Computed values

[HSE06 hybrid DFT] BaAuSe3 (P21/m): computed band gap with SOC = 0.00 eV
[HSE06 hybrid DFT] Sb0.267Al3.733C3 (R-3m), configurationally random alloy: computed band gap with SOC = 1.34 eV
[r2SCAN meta-GGA] La2Rh4GeSb3 (P-4m2): computed band gap with SOC = 0.00 eV
[r2SCAN meta-GGA] Sc5Mg2Ir2In (P4/mbm): computed band gap with SOC = 0.00 eV